Calculated properties

Q: What does r2SCAN shifted to the HSE06 gap give for InHf$_{3}$F$_{15}$ (No. 167)?
A: The refractive index n (λ → ∞) is 1.56, the electronic dielectric constant is 2.45, the index of refraction at 589 nm is 1.57, the static electronic birefringence is 0.001, the optical birefringence at 589 nm is 0.001 and the Abbe value is 89.

Task: estimate the r2SCANh result for NaLaOsH$_{6}$ (No. 216).
Answer: heat of formation -0.63 eV per atom

Task: estimate the MACE-MPA-0 (machine-learned potential) result for Zr$_{2}$Ge (No. 140).
Answer: bulk modulus 114 GPa

Q: What does SOGGA give for a Cl$_{Se}$ center (next to 1 Sn and 2 Zr) in ZrSnS$_{2}$Se$_{2}$ (No. 12) (1/8 substitution) (remark: doubtful: it includes the strain energy of another functional's geometry)?
A: The substitution energy is -1.44 eV.

Q: What does r2SCAN give for a (100) slab of SiP (No. 6) (remark: may be polar)?
A: The E$_{surf}$ is 0.78 J/m2.

Task: estimate the r2SCAN result for inverse spinel Zn2SnO4 (Imma).
Answer: 2p-projected electron count per O site in the occupied bands 5.2 and occupied O 2p band centre relative to the VBM -3.09 eV

Task: estimate the r2SCAN result for V$_{3}$Cr$_{2}$B$_{6}$ (No. 65).
Answer: bare intraband plasma frequency ħω_p 4.23 eV, minimum unscreened plasma energy over polarizations 3.69 eV, percentage of solar radiation absorbed by an opaque slab 41 %, daylight transmittance of a 10 nm film 24 %, width of the photon-energy range with hyperbolic dispersion 0.00 eV and average interband dielectric loss factor ε″ over the 800–2500 nm band 42

Task: estimate the r2SCAN result for La$_{6}$NiGe$_{2}$ (No. 189).
Answer: interband part of Im ε(ω) at a photon energy of 3 eV 13 and interband part of Im ε(ω) at a photon energy of 5 eV 5.8

Q: What does r2SCAN give for Sc3Nb3Rh4In6 (Amm2)?
A: The volume per atom is 19.0 Å³ per atom.

Q: What does r2SCAN give for Mg$_{2}$Rh$_{5}$SiB$_{2}$ (No. 127)?
A: The Rh 4d PDOS at E$_{F}$ (states/eV/Rh atom) is 0.25, the Si 3p PDOS at E$_{F}$ (states/eV/Si atom) is 0.10 and the B 2p PDOS at E$_{F}$ (states/eV/B atom) is 0.078.

Q: What does HSE06 give for Fr$_{2}$LiMnO$_{4}$ (No. 36)?
A: The computed smallest direct gap is 3.67 eV and the computed SOC-corrected band gap is 3.60 eV.

Task: estimate the r2SCAN result for Ca$_{2}$LaAlO (No. 123).
Answer: plasma frequency ω$_{p}$ 1.18 eV, v$_{F}$,rms 2.80 ×10⁵ m/s, λ × ρ$_{0}$ 118 ×10⁻¹⁶ Ω m², ħω_p,min 0.55 eV, maximum plasma energy ħω_p 1.39 eV and resistivity–mean free path product along the best axis 92.3 ×10⁻¹⁶ Ω m²

Task: estimate the r2SCAN result for SrLaGa3 (Cmcm).
Answer: volume per atom 26.7 Å³ per atom

Q: What does HSE06 give for Rb4Hg2O (C2/m)?
A: The computed band gap is 0.00 eV.

Q: What does r2SCAN give for the (20-1) surface of monoclinic Gd2O3 (C2/m) (ending in O over O and 2 Gd)?
A: The E$_{surf}$ is 0.88 J/m2.

Task: estimate the r2SCAN result for strontianite (SrCO$_{3}$) (No. 62).
Answer: distance to the convex hull 0.0 meV per atom, atomization energy per atom 6.05 eV per atom and theoretical density 3.80 g/cm^3
Experimentally, it has a density of 3.785 g/cm³ (strontianite, 299 K, X-ray cell volume).